Task: estimate the GGA-PBEsol result for Ca3SbBrCl2 (space group P4/mmm, tetragonal).
Answer: volume of the conventional unit cell 209.3 Å³ and number of formula units Z 1

Task: estimate the DFT-LDA result for ferroelectric lithium niobate.
Answer: volume of the conventional unit cell (hexagonal axes, Z = 6) 307.2 Å³

Q: What does r²SCAN+rVV10 give for NiRhIrZr (space group Pmmm, orthorhombic)?
A: The cell volume is 58.10 Å³, the number of formula units Z is 1 and the volume per atom is 14.53 Å³.

Q: What does r²SCAN+rVV10 give for Mg2Bi3Br4 (space group P3, trigonal)?
A: The unit cell volume (Z = 4) is 1140 Å³.

Task: estimate the r²SCAN+rVV10 result for Bi4Sn2GaAg (space group R3m, rhombohedral).
Answer: unit cell volume (hexagonal axes, 48 atoms) 1457 Å³ and volume per atom 30.36 Å³

Task: estimate the HSE result for Cu2SrGeS4 (space group P3_221, trigonal).
Answer: conventional cell volume (Z = 3) 500.7 Å³

Q: What does MACE-MPA-0 (machine-learned potential) give for PbMgZr2O6 (space group P4/mmm)?
A: The conventional cell volume (10 atoms) is 144.9 Å³.

Task: estimate the GGA-PBE result for TaTiLaO6 (space group C2, monoclinic).
Answer: conventional cell volume 485.6 Å³ and number of formula units Z 4

Q: What does GGA-PBEsol give for ZnTe (space group F-43m)?
A: The unit cell volume is 223.4 Å³ and the number of atoms in the cell is 8.

Task: estimate the rVV10 result for Ni3Rh (space group Pm-3m, cubic).
Answer: unit cell volume 48.34 Å³ and number of atoms in the cell 4

Q: What does rSCAN give for Y2Si3 (space group Imm2)?
A: The cell volume V is 213.7 Å³ and the number of atoms in the cell is 10.

Task: estimate the r²SCAN+rVV10 result for Ga3LiNa2I12 (space group P2_12_12_1, orthorhombic).
Answer: volume of the conventional unit cell (72 atoms) 2761 Å³

Q: What does SOGGA give for Ca2TeO (space group P4/mmm, tetragonal)?
A: The unit-cell volume is 95.31 Å³ and the number of atoms in the cell is 4.

Q: What does r²SCAN+rVV10 give for C12H12GdNaO12 (space group C222_1, orthorhombic)?
A: The unit cell volume (Z = 4) is 1543 Å³.

Task: estimate the HSE result for Al6Mn3V2Nb (space group Imm2, orthorhombic).
Answer: unit cell volume (24 atoms) 311.2 Å³

Q: What does SevenNet-0 (machine-learned potential) give for Ca3Ga3Si2TaO14 (space group P321, trigonal)?
A: The unit cell volume (23 atoms) is 294.4 Å³ and the volume per atom is 12.80 Å³.

Q: What does r²SCAN+rVV10 give for Na2DyTmSe4 (space group P2/m)?
A: The conventional cell volume is 197.4 Å³ and the number of formula units Z is 1.

Task: estimate the DFT-LDA result for RhNi2Ag3 (space group P4/mmm).
Answer: conventional cell volume 81.32 Å³, number of atoms in the cell 6 and volume per atom 13.55 Å³

Q: What does HSE give for BaCa2Zn2CdSn (space group R3m)?
A: The unit cell volume (hexagonal axes, Z = 3) is 631.8 Å³.

Q: What does r²SCAN give for Co3Si5 (space group R-3m, rhombohedral)?
A: The conventional cell volume (hexagonal axes) is 286.1 Å³, the number of atoms in the cell is 24 and the volume per atom is 11.92 Å³.

Task: estimate the r²SCAN+rVV10 result for AgGaSiSe4 (space group I-4).
Answer: unit cell volume 338.8 Å³ and number of atoms in the cell 14

Q: What does r²SCAN+rVV10 give for Ga2SrBr6 (space group R3, rhombohedral)?
A: The conventional cell volume (hexagonal axes, Z = 3) is 904.2 Å³ and the volume per atom is 33.49 Å³.

Q: What does PET-OMat-S (machine-learned potential) give for Ni2PdCo (space group R3m, rhombohedral)?
A: The unit cell volume (hexagonal axes) is 145.2 Å³, the number of atoms in the cell is 12 and the volume per atom is 12.10 Å³.

Q: What does r²SCAN give for PdNiCo6 (space group Fm-3m, cubic)?
A: The cell volume V (32 atoms) is 364.8 Å³ and the volume per atom is 11.40 Å³.

Q: What does r²SCAN give for NaK2OBr (space group P4/mmm, tetragonal)?
A: The volume of the conventional unit cell is 124.9 Å³ and the number of atoms in the cell is 5.

Task: estimate the CHGNet 0.3.0 (machine-learned potential) result for WGeSi (space group I4mm).
Answer: unit cell volume 87.96 Å³ and number of formula units Z 2

Task: estimate the MACE-MPA-0 (machine-learned potential) result for CoUP2 (space group P4/nmm, tetragonal).
Answer: unit cell volume (Z = 2) 126.3 Å³ and volume per atom 15.78 Å³

Task: estimate the HSE result for NaSc2NbO6 (space group R3).
Answer: conventional cell volume (hexagonal axes) 363.3 Å³ and number of atoms in the cell 30

Q: What does r²SCAN0 give for tetragonal zircon bismuth vanadate (space group I4_1/amd, tetragonal)?
A: The unit cell volume (Z = 4) is 337.2 Å³ and the volume per atom is 14.05 Å³.

Task: estimate the GGA-PBEsol result for Li4BaSr3P4 (space group C2/m).
Answer: cell volume 536.5 Å³ and number of formula units Z 2

Task: estimate the GGA-PBEsol result for BiCuSCl2 (space group Cmcm, orthorhombic) (remark: doubtful: it relaxed to a cell whose proportions differ from the given one's by over 8%).
Answer: cell volume 419.9 Å³ and number of formula units Z 4

Q: What does r²SCAN give for RbAu2As (space group I41/amd)?
A: The conventional cell volume is 537.3 Å³ and the number of atoms in the cell is 16.